{"formula": "Sc6Ge2PS3", "sg": "C2/m", "xc": "GGA-PBEsol", "electronic DOS in a window of about ±0.4 eV centered on the Fermi energy [states/eV per atom]": 0.282}
{"formula": "In5AlN4P2", "sg": "P3m1", "case": "+2% uniaxial strain along [11-20], other dimensions held", "xc": "r²SCAN", "electronic DOS in a window of about ±0.4 eV centered on the Fermi energy [states/eV per atom]": 0.078, "ΔE vs. the undeformed cell [meV/atom]": 3.062, "uniaxial stress (+ tensile, − compressive) [GPa]": 2.904}
{"formula": "Mg5TaO6", "sg": "C2/m", "xc": "GGA-PBEsol", "remark": "doubtful: a missing or small moment may come from starting with too little spin, or none", "electronic DOS in a window of about ±0.4 eV centered on the Fermi energy [states/eV per atom]": 0.538, "isotropic shear modulus μ (Hill approximation) [GPa]": 30.30, "Young's modulus (Voigt–Reuss–Hill average) [GPa]": 85.20}
{"formula": "YNiGa2", "sg": "Cmcm", "xc": "GGA-PBEsol", "electronic DOS in a window of about ±0.4 eV centered on the Fermi energy [states/eV per atom]": 0.440, "isotropic shear modulus μ (Hill approximation) [GPa]": 54.28, "Young's modulus (Voigt–Reuss–Hill average) [GPa]": 138.4, "Hill-averaged Poisson ratio": 0.275, "longitudinal sound velocity vl (polycrystalline) [km s⁻¹]": 4.954, "transverse sound velocity vt of the polycrystalline aggregate [km s⁻¹]": 2.759}
{"formula": "KV2Br6", "sg": "P-31m", "case": "spins ferromagnetic", "xc": "SOGGA", "electronic DOS in a window of about ±0.4 eV centered on the Fermi energy [states/eV per atom]": 0.706, "near-EF spin polarization [%]": 100, "largest on-site spin moment [μB]": 2.287}
{"formula": "Ni2GaGeO6", "sg": "R3", "case": "Fe_Ga, 1 in 4", "xc": "r²SCAN", "electronic DOS in a window of about ±0.4 eV centered on the Fermi energy [states/eV per atom]": 0.218, "near-EF spin polarization [%]": 99.53, "net μ_spin per cell [μB]": 17, "largest on-site spin moment [μB]": 3.988}
{"formula": "Mn2Co21B6", "sg": "Fm-3m", "xc": "GGA-PBEsol", "electronic DOS in a window of about ±0.4 eV centered on the Fermi energy [states/eV per atom]": 1.226, "near-EF spin polarization [%]": -19.63, "largest on-site spin moment [μB]": 2.333}
{"formula": "Hf5In3", "sg": "P6_3/mcm", "case": "Zr_Hf (8-fold site), 1 in 20", "xc": "r²SCAN+SOC", "electronic DOS in a window of about ±0.4 eV centered on the Fermi energy [states/eV per atom]": 0.769}
{"formula": "Ru2Co5Ni3", "sg": "P3m1", "xc": "HSE", "electronic DOS in a window of about ±0.4 eV centered on the Fermi energy [states/eV per atom]": 0.431, "near-EF spin polarization [%]": -36.44, "largest on-site spin moment [μB]": 2.177}
{"formula": "Ni6CuAl5", "sg": "C2/m", "case": "Rh_Ni (next to 7 Al, 1 Cu and 6 Ni), 1 in 12", "xc": "TM", "electronic DOS in a window of about ±0.4 eV centered on the Fermi energy [states/eV per atom]": 0.528}
{"formula": "TaC", "sg": "P-62m", "xc": "DFT-LDA", "electronic DOS in a window of about ±0.4 eV centered on the Fermi energy [states/eV per atom]": 0.581}
{"formula": "Ba2Ag4Bi3Sb", "sg": "C222", "xc": "DFT-LDA", "electronic DOS in a window of about ±0.4 eV centered on the Fermi energy [states/eV per atom]": 0.360}
{"formula": "Cu3AsTe4", "sg": "I-42m", "case": "Ge_As, 1 in 4", "xc": "GGA-PBEsol", "electronic DOS in a window of about ±0.4 eV centered on the Fermi energy [states/eV per atom]": 0.397}
{"formula": "HfV", "sg": "Pm-3m", "case": "spins tetrahedral", "xc": "WC", "electronic DOS in a window of about ±0.4 eV centered on the Fermi energy [states/eV per atom]": 1.326, "largest on-site spin moment [μB]": 1.530, "E − E(FM start) [meV per V atom]": -85.32}
{"formula": "La2Pd3AgP4", "sg": "P-4m2", "case": "As_P (site 3 of 3), 12.5% As", "xc": "HISS", "electronic DOS in a window of about ±0.4 eV centered on the Fermi energy [states/eV per atom]": 0.233}
{"formula": "La2Pd6BSn", "sg": "C2/m", "case": "neutral v_Pd, 30-atom cell", "xc": "GGA-PBEsol", "electronic DOS in a window of about ±0.4 eV centered on the Fermi energy [states/eV per atom]": 0.486}
{"formula": "MgTa3Fe8", "sg": "P3m1", "xc": "GGA-PBEsol", "electronic DOS in a window of about ±0.4 eV centered on the Fermi energy [states/eV per atom]": 1.186, "near-EF spin polarization [%]": -3.13, "largest on-site spin moment [μB]": 1.031}
{"formula": "Y2CoRh2Ge", "sg": "C2/m", "xc": "GGA-PBEsol", "electronic DOS in a window of about ±0.4 eV centered on the Fermi energy [states/eV per atom]": 0.751, "isotropic shear modulus μ (Hill approximation) [GPa]": 55.09, "Young's modulus (Voigt–Reuss–Hill average) [GPa]": 147.1, "highest phonon frequency at q = 0 for the cell used in the calculation [cm-1]": 293.7, "ΔE_mix vs. R-3m Y2Rh3Ge and R-3m Y2Co3Ge [meV/atom]": -0.874, "Hill-averaged Poisson ratio": 0.335}
{"formula": "L10 MnPd", "sg": "P4/mmm", "case": "-0.75% uniaxial strain along [110]", "xc": "r²SCAN", "electronic DOS in a window of about ±0.4 eV centered on the Fermi energy [states/eV per atom]": 0.418, "highest phonon frequency at q = 0 for the cell used in the calculation [cm-1]": 208.6, "largest on-site spin moment [μB]": 4.273, "ΔE vs. the undeformed cell [meV/atom]": 0.439, "uniaxial stress (+ tensile, − compressive) [GPa]": -1.262, "measured": "unstrained MnPd (CuAuI type, P4/mmm): ordered moment 4.4 μB (for Mn, 298 K, neutron diffraction)"}
{"formula": "MgAgZn2Se4", "sg": "I-42m", "xc": "HSEsol", "electronic DOS in a window of about ±0.4 eV centered on the Fermi energy [states/eV per atom]": 0.416}
{"formula": "Ti2NiSi2", "sg": "P4/mbm", "xc": "MS-B86bl", "electronic DOS in a window of about ±0.4 eV centered on the Fermi energy [states/eV per atom]": 0.549}
{"formula": "Fe6In2SnSb", "sg": "P-6m2", "case": "spins alternating (11-20) planes", "xc": "r²SCAN", "electronic DOS in a window of about ±0.4 eV centered on the Fermi energy [states/eV per atom]": 0.767, "largest on-site spin moment [μB]": 2.936, "ΔE relative to the FM-initialized calculation [meV per Fe atom]": 84.46}
{"formula": "NbIrCo2", "sg": "P4/mmm", "xc": "r²SCAN", "electronic DOS in a window of about ±0.4 eV centered on the Fermi energy [states/eV per atom]": 0.738}
{"formula": "LaYCo2", "sg": "Amm2", "xc": "r²SCAN", "electronic DOS in a window of about ±0.4 eV centered on the Fermi energy [states/eV per atom]": 1.122}
{"formula": "BaSrNi2Zn2Si4", "sg": "C222", "xc": "HLE17", "electronic DOS in a window of about ±0.4 eV centered on the Fermi energy [states/eV per atom]": 0.453}
{"formula": "Ba2SrPd6Sn3", "sg": "C2/m", "xc": "GGA-PBEsol", "electronic DOS in a window of about ±0.4 eV centered on the Fermi energy [states/eV per atom]": 0.552, "isotropic shear modulus μ (Hill approximation) [GPa]": 25.38, "Young's modulus (Voigt–Reuss–Hill average) [GPa]": 66.79, "highest phonon frequency at q = 0 for the cell used in the calculation [cm-1]": 196.9, "ΔE_mix vs. R-3m BaPd2Sn and R-3m SrPd2Sn [meV/atom]": 2.785, "Hill-averaged Poisson ratio": 0.316}
{"formula": "V6SnGe", "sg": "Pm-3", "case": "Ga_Sn, 1 in 4", "xc": "GGA-PBEsol", "electronic DOS in a window of about ±0.4 eV centered on the Fermi energy [states/eV per atom]": 1.318}
{"formula": "Sc2HfIr2", "sg": "P-3m1", "case": "neutral B interstitial, 45-atom cell", "xc": "HSEsol", "electronic DOS in a window of about ±0.4 eV centered on the Fermi energy [states/eV per atom]": 0.491}
{"formula": "TaCo", "sg": "P6_3/mmc", "xc": "r²SCAN", "electronic DOS in a window of about ±0.4 eV centered on the Fermi energy [states/eV per atom]": 1.107}
{"formula": "B1 YSe", "case": "neutral v_Y, 32-atom cell", "xc": "DFT-LDA", "electronic DOS in a window of about ±0.4 eV centered on the Fermi energy [states/eV per atom]": 0.475}
{"formula": "Co2AlSi2", "sg": "P-3m1", "case": "Li_Al, 25% Li", "xc": "TM", "electronic DOS in a window of about ±0.4 eV centered on the Fermi energy [states/eV per atom]": 0.478}
{"formula": "Mo3W", "sg": "Pm-3n", "xc": "WC", "electronic DOS in a window of about ±0.4 eV centered on the Fermi energy [states/eV per atom]": 0.636}